Calculated properties

## BaCaMg2Zn2 (Amm2)
DFT (PBE) results
volume of the unit cell: 637.7 Å³
number of formula units Z: 4

## zinc blende mercury(II) telluride
DFT (r2SCAN) results
volume of the unit cell (Z = 4): 284.7 Å³
volume per atom: 35.58 Å³

## tetragonal CuHgO2 (I41/a, No. 88)
DFT (r2SCAN) results
volume of the unit cell: 412.8 Å³
number of formula units Z: 8

## NaTcBr5 (C2/c)
r2SCAN+rVV10 results
volume of the unit cell: 798.0 Å³
number of formula units Z: 4

## orthorhombic N3Cl (chlorine azide) (Cmc21, No. 36)
HSE06+D3(BJ) results
volume of the unit cell (16 atoms): 289.9 Å³
volume per atom: 18.12 Å³

## Mg5STe4 (R3m)
DFT (PBEsol) results
volume of the unit cell (hexagonal axes): 929.9 Å³
number of formula units Z: 3

## Ge6SiC (Pm)
DFT (PBEsol) results
volume of the unit cell: 155.4 Å³
number of formula units Z: 1
volume per atom: 19.43 Å³

## orthorhombic InCuS (Pnma, No. 62)
MACE-MPA-0 (machine-learned potential) results
remark: doubtful: it relaxed to a cell whose proportions differ from the given one's by over 8%
volume of the unit cell (Z = 4): 239.5 Å³

## tetragonal In4BiS3 (I4/mmm, No. 139)
DFT (PBEsol) results
volume of the unit cell: 383.4 Å³
number of formula units Z: 2
volume per atom: 23.96 Å³

## HgZn4SeS4 (I-4)
r2SCAN+rVV10 results
volume of the unit cell: 420.6 Å³
number of formula units Z: 2

## trigonal In2AlSb3 (P-3m1, No. 164)
DFT (r2SCAN) results
volume of the unit cell: 159.8 Å³
number of formula units Z: 1

## tetragonal Nb2Ni3 (P4/nmm, No. 129)
DFT (PBEsol) results
volume of the unit cell: 133.0 Å³
number of atoms in the cell: 10